According to r²SCAN+rVV10, K5H4F (space group Immm) has a unit cell volume of 422.7 Å³, a number of atoms in the cell of 20 and a volume per atom of 21.14 Å³.